Simulation summary

Calculations on Ba₅Ge₄ (space group C2/m) with r²SCAN yield an elastic constant (C11) of 37.8 GPa, an elastic constant (C12) of 25.9 GPa, an elastic constant (C13) of 17.1 GPa, an elastic constant (C22) of 64.4 GPa, an elastic constant (C23) of 18.6 GPa and an elastic constant (C33) of 47.4 GPa.
With r²SCAN, we obtain for Th2SbTe (space group R-3m) a bulk modulus of 83 GPa.
Calculations on Cr₂K₂O₇ (space group C2/c) with r²SCAN yield a mean phonon frequency (K) of 115 cm-1, a mean phonon frequency (Cr) of 432 cm-1 and a mean phonon frequency (O) of 429 cm-1.
Calculations on holes in SnS (space group P-1) with r2SCAN + spin-orbit coupling (remark: The undoped crystal's own electrons and holes change the coefficient by 10 μV/K or more up to 10¹⁸ per cm³ at 900 K, and the second set's often at heavier doping and lower temperature too. Those values hang on the gap, and on giving electrons and holes the same relaxation time. r2SCAN usually makes a gap too narrow. HSE06 gives these bands a gap of 0.99 eV) yield a Seebeck coefficient at 300 K (doping 1e+18 per cm³) of 424 μV/K, a Seebeck coefficient at 300 K (doping 1e+19 per cm³) of 236 μV/K, a Seebeck coefficient at 300 K (doping 1e+20 per cm³) of 100 μV/K and a Seebeck coefficient at 300 K (doping 1e+21 per cm³) of 24 μV/K.
With r²SCAN, we obtain for Al₂La₃Sn₄ (space group C2/m) an electrons per atom (filled shells, Sn 5s) of 1.3, a band centre from the Fermi level (filled shells, Sn 5s) of -7.85 eV, an electrons per atom (filled shells, Sn 5p) of 2.7 and a band centre from the Fermi level (filled shells, Sn 5p) of -2.83 eV.
Calculations on B₂Cr₂Ni (space group Immm) with r²SCAN yield a mean phonon frequency of 383 cm-1, a Debye temperature of the mean phonon frequency of 735 K, a widest phonon gap of 123 cm-1, a zero point energy of 71.2 meV/atom and an isochoric specific heat at 298 K of 0.505 J/(g K).
Calculations on CsNaOsO4 (space group I-4) (-1% uniaxial strain along [001]) with PBEsol yield an electron effective mass of 3.48 electron masses.
Calculations on CsCl-type BrCs (space group Pm3̄m) with revPBE yield a static dielectric constant of 14.7. Experimentally, it has a static permittivity of 6.5 (298 K, at 2 MHz).